DFT results

* Rb2K3AtO6 in C2/m: r2SCAN electron mass (at 9° from the normal to the ab plane) 0.69 m_e, electron mass (along b) 0.85 m_e, electron mass (at 9° from a) 0.88 m_e
* Be2Ge2AsP3 in C2, O on As's site: r2SCAN with HSE06 band edges (remark: further charges may be stable) transition level above valence band (+1/0) 0.35 eV, transition level below conduction band (+1/0) 1.13 eV, transition level above valence band (0/-1) 0.88 eV, transition level below conduction band (0/-1) 0.60 eV
* Fe4Co3 in R-3m: r2SCAN resistivity times mean free path along worst axis 10.3 ×10⁻¹⁶ Ω m², spin polarisation of current 72 %
* Mg(HSO4)2·H2O in P21/c: r2SCAN+rVV10 shifted to the HSE06 gap refractive index at long wavelengths 1.56, electronic permittivity 2.43, refractive index at 589 nm 1.57, birefringence at long wavelengths 0.036, birefringence at 589 nm 0.037, Abbe number 93
* Rb2Pm2HfSe6 in C2/m: r2SCAN+rVV10 mean electron mass 0.67 m_e
* LaYRu in P-62m: r2SCAN absorption of a small sphere in water (400 to 700 nm) 12 μm²/μm³, absorption of a small sphere in water (700 to 1350 nm) 3.9 μm²/μm³
* Pd2AuIn2 in Cmc21: r2SCAN energy of formation -0.45 eV/atom
* ordered CuAlTe1.5Se0.5 in C2: GW (G0W0@r2SCAN) quasiparticle weight at valence top 0.74, quasiparticle weight at conduction bottom 0.79
* C13H19NO6 in P21: r2SCAN+rVV10 electrons per atom (filled shells, N 2p) 3.3, band centre from the valence band top (filled shells, N 2p) -4.48 eV
* EuPdP in P63/mmc: r2SCAN computed band gap 0.00 eV
* ZrCoIn5 in P4/mmm: r2SCAN plasma frequency 4.38 eV, rms Fermi velocity 6.20 ×10⁵ m/s, resistivity times mean free path 17.1 ×10⁻¹⁶ Ω m², lowest plasma frequency 3.21 eV, highest plasma frequency 4.87 eV, resistivity times mean free path along best axis 14.4 ×10⁻¹⁶ Ω m²
* RhIrZn6 in Pmm2: r2SCAN colour CIELAB (L*) 80, colour CIELAB (a*) 0.00, colour CIELAB (b*) 4, colour CIELAB (C*) 4